Simulation summary

compound  space group  functional  remark  bulk modulus B [GPa]
Na7Y2P7O24  P2/c  DFT (r2SCAN)  -  49
barium cobalt oxide (Ba5Co5O14)  P-3m1  r²SCAN+rVV10  -  121
titanium tin oxide (Ti2Sn3O10)  Cmm2  DFT (r2SCAN)  -  218
BeCs4AsP  R3m  DFT-LDA  -  17
Ga2CS  I-42d  DFT (PBEsol)  -  112
CdClI  P21/m  r²SCAN+rVV10  -  18
Ti2SSeTe2  Imm2  DFT (PBEsol)  -  42
Ca2CoPdN  P4/mmm  DFT (r2SCAN)  -  83
TiTaMo4 intermetallic  Cmmm  DFT (r2SCAN)  -  229
Fe3CoAl4 intermetallic  P4/mmm  DFT (r2SCAN)  -  145
magnesium tin oxide (MgSn2O5)  Cmc21  SevenNet-l3i5+D3(BJ) (machine-learned potential)  -  135
titanium molybdenum sulfide (TiMoS4)  P-6m2  GFN1-xTB (tight binding)  doubtful: it relaxed to a cell whose proportions differ from the given one's by over 8%  55
V3Mn2Fe  P4/mmm  DFT (r2SCAN)  doubtful  102
Sc3Pd2PtIn3 intermetallic  P-62m  DFT (r2SCAN)  -  109
BeZn3Se2Te2  Pmm2  DFT (PBEsol)  -  60
Sr2NiRh4Sb3  P-4m2  DFT (r2SCAN)  -  109
copper aluminum telluride (CuAl5Te8)  C2  r²SCAN+rVV10  -  38
MgHf4Co5 intermetallic  P4/mmm  DFT (r2SCAN)  -  130
In2TeSSe  Cc  DFT (PBEsol)  -  15
stibioclaudetite (SbAsO3)  -  r²SCAN+D4  -  22
ZrTiMoIr  F-43m  DFT (r2SCAN)  -  201
hafnium zirconium nitride (Hf4ZrN4)  I4/m  DFT (r2SCAN)  -  238
cobalt nickel silicide (CoNiSi)  Pnma  DFT (r2SCAN)  -  210
ZnPbP2  I-42d  PET-OMAD-S (machine-learned potential)  -  61
lanthanum gold selenide (La6AuSe5)  C2/m  r²SCAN+rVV10  -  71
OsBa2O3N  Immm  DFT (r2SCAN)  -  137
Sc2Ge2O7 (scandium digermanate)  P21/m  DFT (r2SCAN)  -  111
lanthanum chromium selenide (LaCrSe3)  Pnma  DFT (r2SCAN)  -  75
AgTi8O40S7  P1  DFT (r2SCAN)  -  54
yttrium sulfide (Y8S7)  Fm-3m  DFT (r2SCAN)  -  90
SrGeSe2  P21/c  DFT (r2SCAN)  -  30
cobalt indium tin sulfide (Co3InSnS2)  R-3m  r²SCAN+rVV10  -  120